Computed values

monoclinic HfO2 [P21/c], Ti on Hf's site next to interstitial F by HSE (remark: Ti_Hf–F_i can rearrange into a lower defect; F_i can rearrange into a lower defect) → binding energy (positive if they attract) (Ti_Hf(0) + F_i(-1) → Ti_Hf–F_i(-1)) 0.19 eV, binding energy (positive if they attract) (Ti_Hf(-1) + F_i(-1) → Ti_Hf–F_i(-2)) -0.02 eV, binding energy (positive if they attract) (Ti_Hf(-2) + F_i(-1) → Ti_Hf–F_i(-3)) -0.14 eV
α-quartz SiO2 [P3221], P on Si's site next to interstitial F by r²SCAN (remark: P_Si–F_i(0) is lower with its parts further apart; F_i can rearrange into a lower defect) → binding energy (positive if they attract) (P_Si(+1) + F_i(-1) → P_Si–F_i(0)) 1.06 eV
α-aluminium oxide [R-3c], vacant Al site adjacent to Mg at the Al position by PBE0 (remark: Mg_Al–v_Al(+1) can rearrange into a lower defect; the host may rearrange around Mg_Al–v_Al(+1); Mg_Al–v_Al can rearrange into a lower defect; v_Al(+2) can rearrange into a lower defect; the host may rearrange around v_Al(+2); v_Al can rearrange into a lower defect) → binding energy (positive if they attract) (Mg_Al(-1) + v_Al(+2) → Mg_Al–v_Al(+1)) 1.02 eV
indium gallium zinc oxide [P2/m], vacant In site adjacent to W at the In position, modeled as an ordered alloy by r²SCAN (remark: W_In(+3) may not be converged) → binding energy (positive if they attract) (W_In(+3) + v_In(-1) → W_In–v_In(+2)) 2.40 eV, binding energy (positive if they attract) (W_In(+3) + v_In(-2) → W_In–v_In(+1)) 3.13 eV, binding energy (positive if they attract) (W_In(+3) + v_In(-3) → W_In–v_In(0)) 3.75 eV
gallium(III) nitride, interstitial Li atom adjacent to Li at the Ga position by HSE → binding energy (positive if they attract) (Li_Ga(0) + Li_i(+1) → Li_Ga–Li_i(+1)) 0.80 eV, binding energy (positive if they attract) (Li_Ga(-1) + Li_i(+1) → Li_Ga–Li_i(0)) 1.17 eV, binding energy (positive if they attract) (Li_Ga(-2) + Li_i(+1) → Li_Ga–Li_i(-1)) 1.76 eV
4H-carborundum [P63mc], B at the Si position adjacent to B at the C position by r²SCAN → binding energy (positive if they attract) (B_C(0) + B_Si(-1) → B_C–B_Si(-1)) 0.56 eV, binding energy (positive if they attract) (B_C(-1) + B_Si(-1) → B_C–B_Si(-2)) -0.50 eV
hafnium zirconate [Pc], Ti at the Hf position adjacent to La at the Hf position, modeled as an ordered alloy by PBE0 (remark: the host may rearrange around La_Hf–Ti_Hf(+2); the host may rearrange around La_Hf(+1)) → binding energy (positive if they attract) (La_Hf(+1) + Ti_Hf(+1) → La_Hf–Ti_Hf(+2)) 0.32 eV